Formula & Symmetry & Case & Method & Remark & Result \\
\hline
cubic ordered Hf$_{0.5}$Zr$_{0.5}$Mo & Fm$\bar{3}$m & - & r²SCAN & - & Fermi velocity averaged over the Fermi surface 4.430 10⁵ m/s; Drude plasma energy ħω_p averaged over directions 8.225 eV; (ρλ)_avg over directions 4.051 10⁻¹⁶ Ω m² \\
Mg2SnSiP4 & I-4 & (110) surface, ending in MgSiP2 over P, from the bulk band edges & HSE & - & surface ionization energy 6.06 eV \\
tetragonal Na$_{2}$Au & I4/mcm & - & r²SCAN with spin–orbit coupling & The undoped crystal's own electrons and holes change the coefficient by 10 μV/K or more up to 10²¹ per cm³ at 300 K, up to 10²¹ at 600 K and up to 10²¹ at 900 K, and the second set's often at heavier doping and lower temperature too. Those values, of which some even have their sign reversed, hang on the overlap, and on giving electrons and holes the same relaxation time. r2SCAN can close a real gap & intrinsic σ/τ along the a axis at 300 K 360 ×10¹⁸ per Ω m s; intrinsic σ/τ along the a axis at 600 K 360 ×10¹⁸ per Ω m s; intrinsic σ/τ along the a axis at 900 K 360 ×10¹⁸ per Ω m s; ratio of c-axis electrical conductivity to relaxation time at 300 K without doping 1200 ×10¹⁸ per Ω m s; ratio of c-axis electrical conductivity to relaxation time at 600 K without doping 1200 ×10¹⁸ per Ω m s; ratio of c-axis electrical conductivity to relaxation time at 900 K without doping 1200 ×10¹⁸ per Ω m s \\
triclinic KTiCl$_{3}$ & P1 & - & r²SCAN+U+rVV10 shifted to the HSE06 gap & - & theoretical onset energy in excess of the band gap E$_{g}$ 0.21 eV; direct absorption coefficient at 589 nm 0.00 per μm; ideal solar cell efficiency for a 0.5 μm thick absorber with direct absorption only 3.3 % \\
hexagonal Mn$_{2}$CoGe$_{2}$ & P$\bar{6}$m2 & - & r²SCAN & - & density ρ 7.12 g/cm3; signed distance to the hull of all other phases (positive above) 40 meV/atom; atomisation energy per atom 3.95 eV/atom; total density of states (TDOS) at E$_{F}$ 0.41 per eV per atom \\
La6NiRhIn2 & P-1 & - & r²SCAN & - & bulk modulus K 45 GPa \\
RuAl$_{2}$(111) grown on hexagonal Si$_{3}$N$_{4}$(10$\bar{1}$0) & - & - & r²SCAN+rVV10 with HSE06 band edges & - & valence band offset of RuAl$_{2}$ with respect to Si$_{3}$N$_{4}$ 3.15 eV; conduction band offset of RuAl$_{2}$ with respect to Si$_{3}$N$_{4}$ -2.04 eV \\
Os(0001)/OsO$_{2}$(101) & - & - & r²SCAN+rVV10 & - & work of separation 3.02 J/m2; effective work of adhesion min(W$_{sep}$, 2γ_metal) 3.02 J/m2; angle of contact 100 °; metal–substrate distance 1.71 angstrom \\
LiTlUSe3 & Cmcm & - & r²SCAN+rVV10 shifted to the HSE06 gap & - & n(0) 2.55; clamped-ion dielectric permittivity ε(∞) 6.50; index of refraction n for 589 nm light 2.79; zero-frequency electronic birefringence Δn(0) 0.165; optical birefringence at 589 nm 0.233; direct absorption edge (α = 1 μm⁻¹) 2.27 eV \\
monoclinic Na$_{4}$CaFe$_{3}$(PO$_{4}$)$_{4}$ & P2/m & - & r²SCAN+U & - & density ρ 3.53 g/cm3; signed distance to the hull of all other phases (positive above) 16 meV/atom \\
rhombohedral Ta$_{5}$Nb$_{2}$Ni$_{6}$ & R$\bar{3}$m & - & r²SCAN & - & second-order elastic constant C$_{11}$ 379 GPa; second-order elastic constant C$_{12}$ 155 GPa; second-order elastic constant C$_{13}$ 145 GPa; second-order elastic constant C$_{33}$ 389 GPa; second-order elastic constant C$_{44}$ 86.3 GPa; second-order elastic constant C$_{14}$ 2.4 GPa \\
orthorhombic Th$_{2}$O(PO$_{4}$)$_{2}$ (dithorium oxide phosphate) & Cmce & (001)-oriented surface, outermost layer O, subsurface P, from the bulk band edges & HSE & - & surface ionization energy 9.97 eV \\